Simulation summary

Formula  Space group  Functional  Result
YAuGe  #186  PET-OMat-S (machine-learned potential)  unit-cell volume (6 atoms) 127.3 Å³
Eu2SnS4  #55  r²SCAN  unit-cell volume 339.8 Å³; number of atoms in the cell 14
Ta2W3Mo4  #164  r²SCAN  unit-cell volume (9 atoms) 145.5 Å³
MgPb3O4  #215  MACE-MPA-0 (machine-learned potential)  unit-cell volume 156.4 Å³; number of formula units Z 1; volume per atom 19.56 Å³
cubic PrAlO3  -  r²SCAN  unit-cell volume 53.20 Å³; number of atoms in the cell 5; volume per atom 10.64 Å³
Pt5GaP  #123  PBEsol  unit-cell volume 104.1 Å³; number of atoms in the cell 7
NaLiSe2  #187  LDA  unit-cell volume 334.5 Å³; number of formula units Z 4
TlCdUCl6  P-31c  r²SCAN+U  unit-cell volume (18 atoms) 591.3 Å³
Sn9Si7  #8  LDA  unit-cell volume (32 atoms) 851.0 Å³; volume per atom 26.59 Å³
C15 NaPt2  -  r²SCAN+SOC  unit-cell volume (24 atoms) 422.2 Å³
Mo3S3Se2Te  #8  MACE-MPA-0+D3(BJ) (machine-learned potential)  unit-cell volume 356.6 Å³; number of atoms in the cell 18
LaPdSn2  #63  r²SCAN  unit-cell volume (16 atoms) 405.9 Å³
BaAl2HfO6  #121  PBEsol  unit-cell volume (20 atoms) 213.7 Å³
Ca2Pd2AsP  #8  r²SCAN  unit-cell volume (12 atoms) 247.6 Å³; volume per atom 20.63 Å³
PbHfN2  #46  PBEsol  unit-cell volume 283.2 Å³; number of atoms in the cell 16
Zr2MoTc3  R-3m  r²SCAN  unit-cell volume (hexagonal axes, Z = 3) 311.4 Å³
Fe2VO5  C2/m  r²SCAN+rVV10  unit-cell volume 411.2 Å³; number of atoms in the cell 32
Tc6RuPt  #187  r²SCAN  unit-cell volume (8 atoms) 113.5 Å³
K5AuAs2  #166  HSE06  unit-cell volume (hexagonal axes) 778.4 Å³; number of atoms in the cell 24; volume per atom 32.43 Å³
MgRu2Al3  #123  r²SCAN  unit-cell volume 88.30 Å³; number of formula units Z 1
Sn6SbTe3Se2  #12  r²SCAN+rVV10  unit-cell volume 703.2 Å³; number of atoms in the cell 24
FeZn13  #12  PW91  unit-cell volume (Z = 2) 389.9 Å³
GdRu2Al10  #63  r²SCAN  unit-cell volume (52 atoms) 839.3 Å³
B1 KI  -  PBE  unit-cell volume (8 atoms) 370.3 Å³
GaAl3Sb3As  #25  vdW-DF3-opt1  unit-cell volume (8 atoms) 220.3 Å³
Lu2SnO  #129  SevenNet-0 (machine-learned potential)  unit-cell volume (Z = 2) 165.8 Å³
Lu2AlNbO7  #8  PBEsol  unit-cell volume (Z = 2) 309.8 Å³; volume per atom 14.08 Å³
Dy3NiGaSe7  P63  PBE  unit-cell volume 561.8 Å³; number of formula units Z 2
BiFeCl4  #126  r²SCANh  unit-cell volume (Z = 4) 697.2 Å³
Ta8Si3Ge  #89  HSE06  unit-cell volume (12 atoms) 194.1 Å³
IrAgCu2  #25  r²SCAN+SOC  unit-cell volume 55.24 Å³; number of atoms in the cell 4
GdNiGe  #62  r²SCAN  unit-cell volume (12 atoms) 216.0 Å³; volume per atom 18.00 Å³